r2SCAN meta-GGA gives Zr2OsCu (Fm-3m) a unit cell volume of 279.8 Å³ and a number of atoms in the cell of 16.
DFT (PBEsol) gives MnSb2 (Pnnm, #58) a volume of the conventional unit cell of 120.4 Å³, a number of formula units Z of 2 and a volume per atom of 20.07 Å³.